Computed values

Formula  Symmetry  System  Functional  Result  lab value
C15 Mo2Zr  -  -  RPBE  c33 246 GPa; c44 63.1 GPa; c66 63.1 GPa  -
CuPt14Ta  P4/mmm  -  HSE06  c33 353.7 GPa; c44 67.70 GPa; VRH Poisson's ratio 0.374  -
CeCu2Si2  I4/mmm  -  revTPSS  c33 213 GPa; c44 102 GPa; c66 79.3 GPa  -
Mg4La3Sr  P4/mmm  -  r2SCAN  c33 39.70 GPa; c44 31.24 GPa; VRH Poisson's ratio 0.251; isotropic aggregate VP 3.785 km/s; speed of sound (shear waves, polycrystal) 2.183 km/s; θD from the mean sound velocity 225.7 K  -
Ti2AlC MAX phase  P63/mmc  -  BLYP  c33 243 GPa; c44 94.3 GPa; c66 109 GPa  -
InAl2C  R-3m  -  PBEsol  c33 286.3 GPa; c44 15.13 GPa; VRH Poisson's ratio 0.305  -
IrAgS2  P-3m1  -  PBEsol  c33 146.3 GPa; c44 1.33 GPa; VRH Poisson's ratio 0.443  -
Ni2RuAlC  P4/mmm  -  PBEsol  c33 540.5 GPa; c44 85.47 GPa; VRH Poisson's ratio 0.313; isotropic aggregate VP 7.022 km/s; speed of sound (shear waves, polycrystal) 3.661 km/s; θD from the mean sound velocity 546.7 K  -
TiSn3S7Te  P3m1  -  r2SCAN+D3(BJ)  c33 30.53 GPa; c44 9.27 GPa; VRH Poisson's ratio 0.241  -
InBPAs  P3m1  -  r2SCAN  c33 247.3 GPa; c44 42.57 GPa; VRH Poisson's ratio 0.245; HV (empirical estimate) 7.749 GPa; isotropic aggregate VP 5.543 km/s; speed of sound (shear waves, polycrystal) 3.220 km/s  -
NaCl-type thulium(II) telluride  -  explicit 4f valence electrons  LDA  c33 143 GPa; c44 21.6 GPa; c66 21.6 GPa  C44 18.6 GPa (single crystal, 300 K)
xenotime terbium(III) phosphate  -  -  r2SCAN  c33 381 GPa; c44 75.0 GPa; c66 16.6 GPa  -
Al4Ga3CuCa2  P-4m2  -  PBEsol  c33 148.4 GPa; c44 17.73 GPa; VRH Poisson's ratio 0.314; isotropic aggregate VP 5.121 km/s; speed of sound (shear waves, polycrystal) 2.664 km/s; θD from the mean sound velocity 333.3 K  -
CoTi6Se2  P-62m  -  PBEsol  c33 240.4 GPa; c44 91.43 GPa; VRH Poisson's ratio 0.268; isotropic aggregate VP 6.476 km/s; speed of sound (shear waves, polycrystal) 3.646 km/s; θD from the mean sound velocity 489.6 K  -
YB6  Pm-3m  -  RPBE  c33 440 GPa; c44 31.3 GPa; c66 31.3 GPa  -
Pd5Mg2P2  P4/mmm  -  PBEsol  c33 218.7 GPa; c44 61.34 GPa; VRH Poisson's ratio 0.340; isotropic aggregate VP 5.251 km/s; speed of sound (shear waves, polycrystal) 2.587 km/s; θD from the mean sound velocity 350.2 K  -